Computed values

crystal  space group  method  result
strontiofluorite (SrF2)  -  DFT-LDA  conventional cell volume (Z = 4) 183.9 Å³
LiCaSb  Pnma  r2SCAN meta-GGA  conventional cell volume 294.7 Å³; number of atoms in the cell 12; volume per atom 24.56 Å³